DFT results

The V_{Zr} defect in Cu₂ZrTe₃ (#12) (at the chemical potential limit most favorable to the defect) was studied in r²SCAN+rVV10 with HSE06 band edges, where its formation energy for E_F in the middle of the band gap equals 1.25 eV. The Sm_{Na} defect in NaSmSe₂ (#166) (at the chemical potential limit most favorable to the defect) was studied in r²SCAN+rVV10 with HSE06 band edges (remark: further charges may be stable), where its formation energy for E_F in the middle of the band gap equals -1.50 eV. Within r²SCAN with HSE06 band edges, La on Sr's site in Sr7Zr(BO3)6 (R-3) (site 3a at 0 0 0, in the growth that favours it most) (remark: further charges may be stable) is found to have a formation energy for E_F in the middle of the band gap of -0.57 eV. The Li_{Zn} defect in ZnWN₂ (#194) (assuming phase equilibrium with the bulk decomposition products) was studied in r²SCAN with HSE06 band edges (remark: Its formation energy is below zero at every Fermi level, so either the crystal takes up this defect in bulk, or a competing phase that would limit it isn't listed), where its formation energy for E_F in the middle of the band gap equals -1.20 eV. Within r²SCAN with HSE06 band edges, Mg on Ca's site in CaMgSi (Pnma) (in the growth that favours it most) is found to have a formation energy for E_F in the middle of the band gap of 0.33 eV. Within r²SCAN with HSE06 band edges, the Oᵢ defect in BaTe₄O₉ (#15) (at the chemical potential limit most favorable to the defect) (remark: further charges may be stable) is found to have a formation energy for E_F in the middle of the band gap of 1.13 eV. The Sᵢ defect in stibnite (Sb₂S₃) (at the chemical potential limit most favorable to the defect) was studied in r²SCAN+rVV10 with HSE06 band edges (remark: further charges may be stable), where its formation energy for E_F in the middle of the band gap equals 0.99 eV. Within r²SCAN+rVV10 with HSE06 band edges, the Pb_{Bi} defect in BiSb₃Te₆ (#166) (at the chemical potential limit most favorable to the defect) is found to have a formation energy for E_F in the middle of the band gap of -0.12 eV. Within r²SCAN with HSE06 band edges, interstitial H in Cd2GeSiP4 (I-4) (in the growth that favours it most) is found to have a formation energy for E_F in the middle of the band gap of 1.58 eV. The Fᵢ defect in rhombohedral SmOF (at the chemical potential limit most favorable to the defect) was studied in r²SCAN with HSE06 band edges, where its formation energy for E_F in the middle of the band gap equals 0.14 eV. Within r²SCAN with HSE06 band edges, the V_{Si} defect in 8H-SiC (2b position, (x, y, z) = (1/3, 2/3, 0.12), growth chemical potentials giving the defect its lowest E_form) is found to have a formation energy for E_F in the middle of the band gap of 5.74 eV. Within r²SCAN with HSE06 band edges, Al on Zn's site in kesterite Cu2ZnSnSe4 (I-4) (in the growth that favours it most) is found to have a formation energy for E_F in the middle of the band gap of 0.23 eV. Within r²SCAN with HSE06 band edges, Fe on Ca's site in K2NiF4-type Ca2SiO4 (I4/mmm) (in the growth that favours it most) is found to have a formation energy for E_F in the middle of the band gap of 1.83 eV. Within r²SCAN with HSE06 band edges, the Mn_{Al} defect in Ca₃Al₂Si₃O₁₂ (#230) (at the chemical potential limit most favorable to the defect) is found to have a formation energy for E_F in the middle of the band gap of 0.21 eV. Within r²SCAN+rVV10 with HSE06 band edges, the O_{Sb} defect in CdGaSbS (#160) (at the chemical potential limit most favorable to the defect) is found to have a formation energy for E_F in the middle of the band gap of 2.25 eV. Within r²SCAN+rVV10 with HSE06 band edges, the Al_{Si} defect in Cu₂CdSiTe₂Se₂ (#42) (at the chemical potential limit most favorable to the defect) is found to have a formation energy for E_F in the middle of the band gap of 0.25 eV. The V_{Cu} defect in LaBiCu₂O₂Se₂ (#99) (at the chemical potential limit most favorable to the defect) was studied in r²SCAN with HSE06 band edges, where its formation energy for E_F in the middle of the band gap equals 0.14 eV. Within r²SCAN with HSE06 band edges, the Hᵢ defect in MgZnS₂ (#26) (at the chemical potential limit most favorable to the defect) is found to have a formation energy for E_F in the middle of the band gap of 1.83 eV. Se on Sb's site in YNiSb (F-43m) (in the growth that favours it most) was studied in r²SCAN with HSE06 band edges, where its formation energy for E_F in the middle of the band gap equals 1.36 eV. Within r²SCAN+rVV10 with HSE06 band edges, the Pᵢ defect in Ba₃In₂P₄ (#15) (at the chemical potential limit most favorable to the defect) is found to have a formation energy for E_F in the middle of the band gap of 0.83 eV. Within r²SCAN with HSE06 band edges, the Siᵢ defect in gamma-Y₂Si₂O₇ (at the chemical potential limit most favorable to the defect) (remark: further charges may be stable) is found to have a formation energy for E_F in the middle of the band gap of 3.44 eV. The Sb_{Se} defect in CuP₂Se (#61) (at the chemical potential limit most favorable to the defect) was studied in r²SCAN+rVV10 with HSE06 band edges (remark: further charges may be stable), where its formation energy for E_F in the middle of the band gap equals 1.39 eV. Within r²SCAN with HSE06 band edges, the Sn_{In} defect in LiInMo₃O₈ (#156) (at the chemical potential limit most favorable to the defect) (remark: further charges may be stable) is found to have a formation energy for E_F in the middle of the band gap of -0.12 eV. Within r²SCAN with HSE06 band edges, the F_{O} defect in Sb₂(SO₄)₃ (#14) (Wyckoff site 4e at 0.09, 0.55, 0.24, growth conditions giving the lowest defect formation energy) is found to have a formation energy for E_F in the middle of the band gap of 0.72 eV. Within r²SCAN+rVV10 with HSE06 band edges, the Br_{Te} defect in alpha-GaTe (4i site, fractional coordinates 0.04, 0, 0.33, growth regime where this defect forms most readily) is found to have a formation energy for E_F in the middle of the band gap of 1.00 eV. C on As's site in Sr4SbAsO (I4mm) (in the growth that favours it most) was studied in r²SCAN+rVV10 with HSE06 band edges, where its formation energy for E_F in the middle of the band gap equals 2.79 eV. Within r²SCAN with HSE06 band edges, the N_{O} defect in perovskite CaTiO₃ (#62) (defect on 8d at 0.21, 0.54, 0.71, under the growth conditions where it forms most easily) (remark: further charges may be stable; By its imaginary polar vibration the perfect crystal would distort at 0 K, and these numbers are for the undistorted form) is found to have a formation energy for E_F in the middle of the band gap of 2.10 eV. The Ga_{Al} defect in CuPt-ordered GaAlAs₂ (at the chemical potential limit most favorable to the defect) was studied in r²SCAN with HSE06 band edges, where its formation energy for E_F in the middle of the band gap equals -0.02 eV. Within r²SCAN with HSE06 band edges, the N_{Se} defect in Cu₂HfSe₃ (#12) (4i site, fractional coordinates 0.08, 0, 0.83, growth regime where this defect forms most readily) is found to have a formation energy for E_F in the middle of the band gap of 1.57 eV. Within r²SCAN with HSE06 band edges, the Oᵢ defect in BiTaO₄ (#52) (at the chemical potential limit most favorable to the defect) is found to have a formation energy for E_F in the middle of the band gap of 2.34 eV. Within r²SCAN with HSE06 band edges, B vacancy in CaGe(BO3)2 (R-3) (in the growth that favours it most) is found to have a formation energy for E_F in the middle of the band gap of 4.46 eV. The Mg_{Al} defect in Al₄C₂SeS (#82) (at the chemical potential limit most favorable to the defect) was studied in r²SCAN with HSE06 band edges, where its formation energy for E_F in the middle of the band gap equals 2.58 eV.